Computed values

NaBaIrH6 (F-43m) by r2SCAN → highest NQR line (H) 0.064 MHz
Cs2NaSbCl6 double perovskite (Fm-3m) by r2SCAN+rVV10 → highest NQR line (Cl) 9.86 MHz
cubic barium iron uranium oxide (Ba2FeUO6) (Fm-3m) by r2SCAN+U → highest NQR line (O) 0.435 MHz
cubic yttrium iron antimonide (YFe4Sb12) (Im-3) by r2SCAN → highest NQR line (Sb) 67.3 MHz